Computed values

We ran DFT (r2SCAN) on La2Ni2Ru in C2/c and found that its imaginary dielectric function ε2 (interband only) at 3 eV is 20 and its imaginary dielectric function ε2 (interband only) at 5 eV is 8.0.
We ran DFT (r2SCAN) on RaTc2P2 in I4/mmm and found that its imaginary dielectric function ε2 (interband only) at 3 eV is 12 and its imaginary dielectric function ε2 (interband only) at 5 eV is 5.2.
When Sc2PtSi3 in Fmmm is calculated with DFT (r2SCAN), the imaginary dielectric function ε2 (interband only) at 3 eV is 15 and the imaginary dielectric function ε2 (interband only) at 5 eV is 10.
When Ti3Ni4Zn2 in P-3m1 is calculated with DFT (r2SCAN), the imaginary dielectric function ε2 (interband only) at 3 eV is 19 and the imaginary dielectric function ε2 (interband only) at 5 eV is 7.5.